According to DD-RSH-CAM, interstitial H in Ca2Ge7O16 (P-4b2) has a transition level above valence band (+1/-1) of 5.82 eV and a transition level below conduction band (+1/-1) of 1.52 eV.
According to HSE06, Li$_\text{Cd}$ in monoclinic Cu$_2$CdGeTeSe$_3$ (Cm) has a transition level above valence band (0/-1) of 0.04 eV and a transition level below conduction band (0/-1) of 0.76 eV.
At the HSE06 level, C$_\text{As}$ in tetragonal K$_2$Mg$_2$AsP (P4mm) shows a transition level above valence band (+1/0) of 0.21 eV, a transition level below conduction band (+1/0) of 2.06 eV, a transition level above valence band (0/-1) of 1.19 eV and a transition level below conduction band (0/-1) of 1.08 eV.
At the r2SCAN level, Pb on Hf's site in amorphous Hf2Si2O5N2 (mean over sites) (remark: the same calculation in HSE06 failed its lab check in oxides; a learned potential made the glass) shows a transition level above valence band (+1/0) of 0.26 eV, a transition level above valence band (0/-1) of 0.93 eV, a transition level above valence band (-1/-2) of 0.82 eV, a transition level above valence band (+1/-1) of 0.59 eV, a transition level above valence band (0/-2) of 0.88 eV and a transition level above valence band (+1/-2) of 0.67 eV.
At the HSE06 level, a Ca$_\text{Hf}$-V$_\text{O}$ pair in m-HfO$_2$ shows a transition level above valence band (0/-1) of 4.30 eV, a transition level below conduction band (0/-1) of 1.39 eV, a transition level above valence band (-1/-2) of 4.93 eV and a transition level below conduction band (-1/-2) of 0.76 eV.
At the DD-RSH-CAM level, P vacancy in Mg2SnGeP4 (I-4) shows a transition level above valence band (0/-1) of 1.37 eV and a transition level below conduction band (0/-1) of 1.04 eV.
According to HSE06, an O$_\text{C}$-S$_\text{C}$ pair in diamond (C) (remark: O_C–S_C(0) has rearranged away from the named sites; O_C–S_C(-1) has rearranged away from the named sites) has a transition level above valence band (0/-1) of 4.03 eV and a transition level below conduction band (0/-1) of 1.28 eV.
At the HSE06 level, H$_\text{i}$ in cotunnite-type CaH$_2$ shows a transition level above valence band (+1/-1) of 2.44 eV and a transition level below conduction band (+1/-1) of 1.61 eV.
At the r2SCAN with HSE06 band edges level, K on Ba's site in Ba(AsF6)F (P-1) shows a transition level above valence band (+1/0) of 0.54 eV, a transition level below conduction band (+1/0) of 5.85 eV, a transition level above valence band (0/-1) of 1.55 eV and a transition level below conduction band (0/-1) of 4.83 eV.
According to r2SCAN, a P$_\text{In}$-P$_\text{In}$ pair in cubic InP (F$\bar{4}$3m) has a transition level above valence band (+2/0) of 0.87 eV and a transition level above valence band (0/-2) of 1.04 eV.
According to DD-RSH-CAM, O vacancy in Ba2InTaO6 (Fm-3m) (remark: further charges may be stable) has a transition level above valence band (+2/+1) of 3.76 eV, a transition level below conduction band (+2/+1) of 3.39 eV, a transition level above valence band (+1/0) of 3.87 eV, a transition level below conduction band (+1/0) of 3.29 eV, a transition level above valence band (0/-1) of 5.81 eV and a transition level below conduction band (0/-1) of 1.35 eV.
At the r2SCAN+rVV10 with HSE06 band edges level, Nb$_\text{Hf}$ in hexagonal HfS$_2$ (P6$_3$/mmc) shows a transition level above valence band (+1/0) of 1.04 eV, a transition level below conduction band (+1/0) of 0.84 eV, a transition level above valence band (0/-1) of 1.55 eV and a transition level below conduction band (0/-1) of 0.33 eV.
According to DD-RSH-CAM, Li$_\text{Zn}$ in cubic Mg$_3$ZnTe$_4$ (P$\bar{4}$3m) (remark: further charges may be stable) has a transition level above valence band (+1/0) of 0.42 eV, a transition level below conduction band (+1/0) of 3.05 eV, a transition level above valence band (0/-1) of 0.44 eV and a transition level below conduction band (0/-1) of 3.03 eV.
According to HSE06, La on Sr's site in Sr9Cu2Zn4O14 (C2/m) (site 4i at 0.19 0 0.73) has a transition level above valence band (+1/-1) of 3.28 eV and a transition level below conduction band (+1/-1) of 0.35 eV.
At the HSE06 level, Li on Mg's site in Mg2AsN3 (Cmc21) (remark: further charges may be stable) shows a transition level above valence band (0/-1) of 0.75 eV and a transition level below conduction band (0/-1) of 3.36 eV.
At the r2SCAN+rVV10 with HSE06 band edges level, S$_\text{Bi}$ in monoclinic BiScS$_3$ (P2$_1$/m) shows a transition level above valence band (+1/0) of 0.65 eV, a transition level below conduction band (+1/0) of 1.17 eV, a transition level above valence band (0/-1) of 0.69 eV and a transition level below conduction band (0/-1) of 1.13 eV.